Calculations on WNi$_{2}$Rh (#62) with DFT (r2SCAN) yield a worst-axis ρ$_{0λ}$ of 24.2 ×10⁻¹⁶ Ω m².
With DFT (r2SCAN), we obtain for Ca2Rh3Si (P63/mmc) a main component V$_{zz}$ of the EFG tensor at Si of -2.36 ×10²¹ V/m² and a silicon electric field gradient (EFG) asymmetry parameter of 0.00.
Calculations on SrB2ZrS3O3 (P1) with hybrid DFT (HSE06) yield a formation energy per atom of -2.09 eV atom⁻¹.
With HSE06+D3, we obtain for a 2D slab of Li$_{2}$TeI$_{6}$ (#148) (2-layer) a cleaving energy of 0.14 J/m2.
Calculations on Hf2PdSi2 (Immm) (at 3 GPa) with DFT (r2SCAN) yield a cell parameter a of 3.771 Å, a b lattice parameter of 5.341 Å, a c of 8.043 Å, a density of 10.65 g/cc, an avg. NN distance r$_{NN}$ of 2.519 Å and a shortest Si nearest-neighbour distance of 2.334 Å.
With DFT (r2SCAN), we obtain for Ba2PtAgZn (P21/m) an average atomic basin volume of barium from Bader analysis of 32.2 Å³, an average atomic basin volume of platinum from Bader analysis of 30.5 Å³, an average atomic basin volume of silver from Bader analysis of 37.1 Å³ and an average atomic basin volume of zinc from Bader analysis of 20.4 Å³.
With r²SCAN+rVV10 with HSE06 band edges, we obtain for a rock-salt CdO(100)/rhombohedral IrF$_{3}$(10-11) stack a valence band lineup (CdO measured from IrF$_{3}$) of -0.54 eV and a conduction band lineup (CdO measured from IrF$_{3}$) of -2.90 eV.
With rVV10, we obtain for scheelite-type CaMoO$_{4}$ (#88) a bulk modulus of 84 GPa. As measured, it has a bulk modulus of 81.5 GPa (single crystal, 298 K, Reuss value from single-crystal elastic constants).